Simulation summary

With phonons alone in r2SCAN, at 300 K, we obtain for Ti₃Ni₄P₄ (Immm, #71) (spin-orbit: if heavy) a resistivity due to electron-phonon scattering at room temperature of 48.22 μΩ·cm and an electron mean free path at room temperature of 4.0 nm.
Calculations on Ti₅C₄O (I4/m, #87) (spin-orbit: if heavy) with phonons alone in r2SCAN, at 300 K yield a resistivity due to electron-phonon scattering at room temperature of 16.18 μΩ·cm and an electron MFP at room temperature (r²SCAN, incl. SOC correction if any) of 8.4 nm.